LiCa2Al3 (No. 166) by r2SCAN => net magnetic moment per formula unit 0.00 μB
Heusler CrFe2Al by PBEsol (remark: other calculations of this phase find no net moment) => magnetic moment 0.94 μB per formula unit